Simulation summary

Q: What does r²SCAN give for LaAgIn (space group #44)?
A: The σ_abs/V for a small spherical nanoparticle in water at λ = 400–700 nm is 21 μm²/μm³ and the σ_abs/V for a small spherical nanoparticle in water at λ = 700–1350 nm is 5.0 μm²/μm³.

Q: What does HSE give for the (10-10) surface of La3MnGaS7 (space group #173) (S termination above S and La, from the bulk band edges)?
A: The surface electron affinity (EA) is 3.2 eV.

Q: What does r²SCAN give for Tl2AgAl3Si3O12 (space group #143)?
A: The high-frequency dielectric constant ε_∞ (r2SCAN) is 3.07.

Q: What does r2SCAN+SOC give for p-type carriers in MgTi2O2(PO4)2 (space group #14)?
A: The Seebeck coefficient at 300 K and a carrier concentration of 1e+18 cm⁻³ is 731 uV/K, the Seebeck coefficient at 300 K and a carrier concentration of 1e+19 cm⁻³ is 533 uV/K, the Seebeck coefficient at 300 K and a carrier concentration of 1e+20 cm⁻³ is 337 uV/K and the Seebeck coefficient at 300 K and a carrier concentration of 1e+21 cm⁻³ is 156 uV/K.

Task: estimate the r2SCAN+rVV10 result for ZnGa3HfN5 (space group #160).
Answer: formation energy from the elements -0.9 eV atom⁻¹

Task: estimate the r²SCAN result for TiNiSi-type MnCoGe.
Answer: shear elastic modulus 64.8 GPa and Young's modulus E 170 GPa

Q: What does GGA-PBEsol give for SrCa8Mg4 (space group #12)?
A: The average DOS within approximately ±0.4 eV of the Fermi level is 1.042 states/eV per atom.

Q: What does GGA-PBEsol give for TiRuRhIn (space group #216) (remark: without LO-TO splitting)?
A: The ω_max(Γ) is 215 cm^-1.

Task: estimate the r²SCAN result for MgCdZnS3 (space group #156) (under biaxial strain of -3.6% in the (0001) plane, other dimensions fixed).
Answer: mean nearest-neighbour distance 2.356 Å, shortest bond length from Cd to its first coordination sphere 2.469 Å and maximum first-shell Cd–neighbour separation r_max 2.479 Å

Q: What does r2SCAN+SOC give for Ba4ZrN4 (space group #2) (remark: The undoped crystal's own electrons and holes change the coefficient by 10 μV/K or more up to 10¹⁸ per cm³ at 900 K, and the second set's often at heavier doping and lower temperature too. Those values hang on the gap, and on giving electrons and holes the same relaxation time. r2SCAN usually makes a gap too narrow)?
A: The intrinsic thermopower along the most conductive direction at 600 K is -556 uV/K, the intrinsic thermopower along the most conductive direction at 900 K is -687 uV/K, the Seebeck coeff. (intrinsic, 2nd most conductive direction, 600 K) is -834 uV/K, the Seebeck coeff. (intrinsic, 2nd most conductive direction, 900 K) is -389 uV/K, the intrinsic Seebeck coefficient along the least conductive principal axis at 600 K is 460 uV/K and the intrinsic Seebeck coefficient along the least conductive principal axis at 900 K is 99 uV/K.

Q: What does r2SCAN+rVV10 give for Ba3Si4P6 (space group #11)?
A: The bulk elastic modulus is 58 GPa.

Task: estimate the HSE result for ordered W1.5Mo0.5Ru (space group #123).
Answer: cell volume per atom 15 A^3/atom

Task: estimate the r²SCAN result for SrHfZn4 (space group P6/mmm).
Answer: EFG V_zz (Sr) -7.87 ×10²¹ V/m², Sr-site field-gradient asymmetry parameter 0.00, size of the Sr NMR quadrupolar coupling C_Q 58.1 MHz, highest zero-field quadrupole resonance frequency of the Sr nuclei 9.68 MHz, EFG V_zz (Hf) 1.86 ×10²¹ V/m² and Hf-site field-gradient asymmetry parameter 0.00

Q: What does r²SCAN give for Sc12Co6Si (space group #204)?
A: The C11 is 135 GPa, the C12 is 53.3 GPa and the C44 is 44.1 GPa.

Q: What does r2SCAN+rVV10 with HSE06 band edges give for I4/mmm Sr3Ti2O7(001) on Imma Zn2SnO4(001) [spinel (100)]?
A: The valence band step from Zn2SnO4 to Sr3Ti2O7 is 0.10 eV and the conduction band step from Zn2SnO4 to Sr3Ti2O7 is 0.74 eV.

Q: What does r2SCAN with the coupling to phonons give for SrGaSn (space group #156)?
A: The Sommerfeld constant γ from r2SCAN is 5.04 mJ/(mol K²).

Task: estimate the r2SCAN+rVV10 with HSE06 band edges result for F incorporated on the S sublattice in GaS (space group #187) (Wyckoff position 2i (2/3, 1/3, 0.15), at the chemical potential limit that most favours the defect).
Answer: defect formation energy with E_F halfway between the VBM and CBM 1.74 eV

Q: What does r2SCAN+rVV10 give for Zn3BeTe4 (space group #121) (temperature: 300 K)?
A: The a-axis lattice thermal conductivity is 16 W/m·K, the κ_lat (b axis) is 16 W/m·K and the lattice thermal conductivity along the c axis is 15 W/m·K.

Q: What does r2SCAN+SOC give for p-type carriers in Mg3Hf2TiN6 (space group #12) (remark: The undoped crystal's own electrons and holes change the coefficient by 10 μV/K or more up to 10¹⁸ per cm³ at 900 K, and the second set's often at heavier doping and lower temperature too. Those values hang on the gap, and on giving electrons and holes the same relaxation time. r2SCAN usually makes a gap too narrow. HSE06 gives these bands a gap of 1.73 eV)?
A: The peak τ-scaled power factor σS²/τ at 300 K is 16 ×10¹⁰ W/(m K² s), the peak τ-scaled power factor σS²/τ at 600 K is 45 ×10¹⁰ W/(m K² s) and the peak τ-scaled power factor σS²/τ at 900 K is 73 ×10¹⁰ W/(m K² s).

Task: estimate the HSE03 result for TaHfInC (space group P-6m2).
Answer: theoretical band gap 0.0 eV

Task: estimate the HSE result for CoPaNpS4 (space group P-1).
Answer: theoretical band gap 0.9 eV

Q: What does r²SCAN give for ordered Sn0.875Ge0.125O2 (space group #71)?
A: The thermal pressure coefficient along the a axis at 300 K is 2.2 MPa/K, the thermal pressure coefficient along the b axis at 300 K is 2.3 MPa/K and the temperature derivative of thermal pressure in the c direction at 300 K is 2.8 MPa/K.

Task: estimate the HSE06+SOC result for electrons in the conduction band of Al2SeO6 (space group #58).
Answer: Seebeck coefficient at 900 K and a carrier concentration of 1e+18 cm⁻³ -670 uV/K, Seebeck coefficient at 900 K and a carrier concentration of 1e+19 cm⁻³ -473 uV/K, Seebeck coefficient at 900 K and a carrier concentration of 1e+20 cm⁻³ -288 uV/K and Seebeck coefficient at 900 K and a carrier concentration of 1e+21 cm⁻³ -151 uV/K

Task: estimate the r²SCAN result for Cu2HgPbS4 (space group #121) (remark: without LO-TO splitting).
Answer: ω_max(Γ) 296 cm^-1

Task: estimate the r²SCAN result for Ti2RhAl (space group #139).
Answer: plasma frequency 2.23 eV, Fermi velocity v_F (rms) 2.43 ×10⁵ m/s, electrical resistivity times electron MFP 25.3 ×10⁻¹⁶ Ω m², lowest Drude plasma frequency 1.52 eV, ħω_p (max) 2.51 eV and resistivity scaling figure of merit ρλ for the best axis 20.5 ×10⁻¹⁶ Ω m²

Task: estimate the r2SCAN+rVV10 shifted to the HSE06 gap result for ordered K1.5Na0.5PaSe3 (space group #12).
Answer: theoretical absorption onset energy minus bandgap 0.06 eV, E_onset (direct absorption, α = 10/μm) 4.18 eV, α at 589 nm (direct transitions only) 0.00 per μm and ideal PCE at 0.5 μm absorber thickness (direct transitions only) 15.0 %

Q: What does r²SCAN give for Si→C substitution at the TiSi(001)/Si(111) junction interface (areal density 1.95 × 10¹⁴ cm⁻²) (remark: another sort of site lies lower; a lone dopant may differ; an idealized interface; this method failed its lab check)?
A: The Schottky barrier height for electrons, φ_Bn is 0.22 eV and the Schottky barrier height to p-type material, φ_Bp is 0.55 eV.

Q: What does r2SCAN+rVV10 give for BaCa2LaTe4 (space group P2/m)?
A: The unscreened free-carrier plasma energy ħω_p is 2.80 eV, the smallest principal value of unscreened ħω_p is 2.67 eV, the position of the lowest plasmon resonance is 1.05 eV, the interband transition threshold is 0.61 eV, the photon-energy span of the clear window above the plasmon is 0.00 eV and the total solar absorptance of an opaque surface is 76 %.

Task: estimate the r2SCAN+rVV10 result for PdV4Te8 (space group #166).
Answer: Pd spin moment magnitude (with SOC) 0.37 Bohr magnetons, Te spin moment magnitude (with SOC) 0.09 Bohr magnetons and total spin magnetic moment with spin-orbit coupling 1.49 μB per formula unit

Q: What does r2SCAN+D3(BJ) give for InSiTe3 (space group #162) (-2.4% strain along the [1-100] axis, no transverse cell relaxation)?
A: The lowest zone-centre optic mode frequency (negative when imaginary) is 38.94 cm^-1.

Q: What does r²SCAN give for Ag6PtF12 (space group #148)?
A: The average on-site force constant of Ag is 96 N/m, the average on-site force constant of Pt is 807 N/m and the average on-site force constant of F is 92 N/m.

Q: What does r²SCAN give for dilute Zr incorporated on the Nb sublattice in rocksalt NbN?
A: The solution energy at the solubility limit is -0.29 eV and the ΔV is 3.5 Å³ per solute atom.